Calculated properties

Q: What does HSE06 give for HgZn15Ga2Al2S16Cl12 (#81)?
A: The calculated band gap with spin-orbit coupling is 2.70 eV.

Task: estimate the r2SCAN result for La2PtSn3 (Cm).
Answer: calculated band gap with spin-orbit coupling 0.00 eV

Q: What does r2SCAN give for Hf2TaNbC4 (P2/m)?
A: The calculated band gap with spin-orbit coupling is 0.00 eV.

Q: What does r2SCAN give for La2NiAuC (#123)?
A: The calculated band gap with spin-orbit coupling is 0.00 eV.

Q: What does HSE06 give for Ba2AuBi (#123)?
A: The calculated band gap with spin-orbit coupling is 0.00 eV.

Task: estimate the HSE06 result for Al32AsN31 (#215).
Answer: calculated band gap with spin-orbit coupling 2.99 eV

Q: What does r2SCAN+rVV10 give for BaPtBiSb (Cmcm)?
A: The calculated band gap with spin-orbit coupling is 0.00 eV.

Task: estimate the r2SCAN result for HfTa2Cr8Al (#156).
Answer: calculated band gap with spin-orbit coupling 0.00 eV